Formula, Space group, Functional, Result
CrMoO6, "P4mm, tetragonal", PET-OMat-S (machine-learned potential), cell volume V 116.4 Å³; number of atoms in the cell 8; volume per atom 14.55 Å³
LuIr(BO3)2, "R-3, rhombohedral", r2SCAN, "cell volume V (hexagonal axes, 30 atoms) 307.5 Å³"
Ca3CoNb2O9, P-3m1, r2SCAN, cell volume V (Z = 1) 184.2 Å³; volume per atom 12.28 Å³
RuCoSi2, "P21, monoclinic", PET-OMat-S (machine-learned potential), cell volume V (Z = 2) 97.05 Å³
cubic strontium titanium trioxide, "Pm-3m, cubic", PBEsol, cell volume V (5 atoms) 59.27 Å³
HfZrSiN3, "I4mm, tetragonal", PBEsol, cell volume V (12 atoms) 127.0 Å³; volume per atom 10.58 Å³
C13H8Co2MoO7, "P-1, triclinic", r2SCAN+rVV10, cell volume V (Z = 2) 667.1 Å³; volume per atom 10.76 Å³
Sr3PbNiO6, "R-3c, rhombohedral", r2SCAN, "cell volume V (hexagonal axes, Z = 6) 970.2 Å³; volume per atom 14.70 Å³"
Rb2CdZnAs2, P-6m2, PBEsol0, cell volume V 177.6 Å³; number of formula units Z 1; volume per atom 29.60 Å³
Magnéli phase Ti9O17, -, r2SCAN+U, cell volume V (52 atoms) 551.7 Å³; volume per atom 10.61 Å³
HfTi3Si2Ge2, "Pm, monoclinic", PBEsol, cell volume V (8 atoms) 125.2 Å³
HfTi3O8, "P-4m2, tetragonal", PBE, cell volume V 147.8 Å³; number of atoms in the cell 12; volume per atom 12.32 Å³
WPtAg, "R-3m, rhombohedral", r2SCAN, "cell volume V (hexagonal axes, 18 atoms) 288.9 Å³; volume per atom 16.05 Å³"
monoclinic yttrium oxide hydroxide, -, PBE, cell volume V (8 atoms) 90.16 Å³; volume per atom 11.27 Å³
Mg2Al2Te2S3, "C2, monoclinic", r2SCAN+rVV10, cell volume V 471.2 Å³; number of formula units Z 2; volume per atom 26.18 Å³
Ca2ThSi6, P-3m1, r2SCAN, cell volume V 201.1 Å³; number of formula units Z 1
LuBi2O4Br, P4/mmm, PBE, cell volume V 141.2 Å³; number of atoms in the cell 8
MnPd5As, "P4/mmm, tetragonal", r2SCAN, cell volume V 109.0 Å³; number of atoms in the cell 7; volume per atom 15.57 Å³
MgHgSeTe, R3m, r2SCAN, "cell volume V (hexagonal axes, 12 atoms) 371.4 Å³"
Au7Ge, "Fm-3m, cubic", r2SCAN+rVV10, cell volume V (Z = 4) 554.8 Å³; volume per atom 17.34 Å³
Mo5Al, "Cmmm, orthorhombic", PET-OMat-S (machine-learned potential), cell volume V (Z = 2) 186.8 Å³
Mg5Pd6Ga, "Immm, orthorhombic", r2SCAN, cell volume V 370.6 Å³; number of formula units Z 2
dicesium tin hexaiodide double perovskite, -, MS2, cell volume V (Z = 4) 1669 Å³
MnP-type palladium monosilicide, "Pnma, orthorhombic", PBEsol, cell volume V 116.2 Å³; number of atoms in the cell 8
KMgH3, Pm-3m, r2SCAN, cell volume V (Z = 1) 63.65 Å³
LaH2F, "P6/mmm, hexagonal", PW91, cell volume V 70.52 Å³; number of formula units Z 1; volume per atom 17.63 Å³
CaVCrB6, "Imm2, orthorhombic", HSE06, cell volume V (Z = 2) 166.7 Å³
ZrWFe2Si2, "Pm, monoclinic", PBE, cell volume V 248.4 Å³; number of formula units Z 3
Ba2Cu2Cd2S5, "C2/m, monoclinic", r2SCAN, cell volume V (22 atoms) 509.3 Å³; volume per atom 23.15 Å³
LiSr2C3H, "P4/mbm, tetragonal", r2SCAN, cell volume V (Z = 2) 204.3 Å³
copper (Cu), "Fm-3m, cubic", r2SCAN, cell volume V (4 atoms) 46.28 Å³
Mg2In2O5, "R3m, rhombohedral", MACE-MPA-0 (machine-learned potential), "cell volume V (hexagonal axes, Z = 3) 361.7 Å³"